crystal & space group & system & theory & remark & result \\
\hline
Ta4MoC4 & I4/m & (100) surface, 6.9 Å film & PET-OMAD-S (machine-learned potential) & - & surface energy 2.79 J/m2 \\
Ba4BiTe2Cl & I4/mmm & - & r2SCAN+rVV10 & - & formation energy -1.97 eV/atom \\
P4/ncc Sr3SiO5(101)/P2_1/c ZrO2(11-1) interface & - & - & r2SCAN+rVV10 & - & work of separation 2.03 J/m²; shortest distance across 1.99 Å; interface dipole -1.74 eV \\
monoclinic Na2Np2O7 (sodium dineptunate) & P2_1/c, monoclinic & - & r2SCAN+U & - & volume 14.4 Å³/atom \\
monoclinic AgCuSe6 & C2/m, monoclinic & - & r2SCAN+rVV10 & - & lattice constant a 14.58 Å; lattice constant b 3.758 Å; lattice constant c 7.221 Å; density 5.482 g/cm³; mean distance to the nearest neighbour 2.381 Å; β of the conventional cell 98.83 ° \\
cubic NpNi4Hg & F-43m, cubic & - & DFT-r2SCAN & - & mean Bader charge (Np) 1.40 e; mean Bader charge (Ni) -0.27 e; mean Bader charge (Hg) -0.32 e \\
orthorhombic LaCuMg2Se4 & Cmcm, orthorhombic & - & DFT-r2SCAN & - & electron effective mass 0.45 m_e \\
monoclinic GaBr3 (gallium tribromide) & P2_1/c, monoclinic & - & B3LYP & it relaxed far from the starting structure & calculated band gap 5.26 eV \\
Pmmn RuB2(110) on Pnma SrSnO3(001) & - & - & r2SCAN+rVV10 with HSE06 band edges & this method failed a lab check: a barrier's change between two metals on one substrate & electron barrier 0.294 eV; hole barrier 3.28 eV \\
HfPd5Zn & P4/mmm & - & DFT-r2SCAN & - & absorption of a small sphere in water (400 to 700 nm) 8.1 μm²/μm³; absorption of a small sphere in water (700 to 1350 nm) 6.7 μm²/μm³ \\
YAlS3 & Ama2 & (010) surface & r2SCAN+rVV10 & - & surface energy 0.09 J/m2 \\
SrBi4Fe5O15 & P1 & - & r2SCAN+U & - & net spin moment (with spin-orbit coupling) 3.99 μB per formula unit \\
monoclinic Zr4Ta2Ga3C3 & C2/c, monoclinic & - & DFT-r2SCAN & - & formation energy -0.80 eV/atom \\
Rb2SnO2 & P212121 & holes & HSE06+SOC & - & Seebeck coefficient at 900 K (doping 1e+18 per cm³) 698 μV/K; Seebeck coefficient at 900 K (doping 1e+19 per cm³) 500 μV/K; Seebeck coefficient at 900 K (doping 1e+20 per cm³) 304 μV/K; Seebeck coefficient at 900 K (doping 1e+21 per cm³) 122 μV/K \\
monoclinic Y2Au3Ga2 & C2/m, monoclinic & - & DFT-r2SCAN & - & width of hyperbolic range 0.00 eV; mean interband ε2 from 800 to 2500 nm 34 \\
orthorhombic CuIrSiS4 & Imma, orthorhombic & - & r2SCAN+SOC & The undoped crystal's own electrons and holes change the coefficient by 10 μV/K or more up to 10¹⁸ per cm³ at 900 K, and the second set's often at heavier doping and lower temperature too. Those values hang on the gap, and on giving electrons and holes the same relaxation time. r2SCAN usually makes a gap too narrow. HSE06 gives these bands a gap of 2.05 eV & undoped conductivity over relaxation time (a, 900 K) 0.0022 ×10¹⁸ per Ω m s; undoped conductivity over relaxation time (b, 900 K) 0.0026 ×10¹⁸ per Ω m s; undoped conductivity over relaxation time (c, 900 K) 0.0024 ×10¹⁸ per Ω m s \\